First-principles data

## CdHg3Zn3Te7 (space group R3m)
Stillinger-Weber (force field) results
cell volume V (hexagonal axes): 1315 Å³
number of formula units Z: 3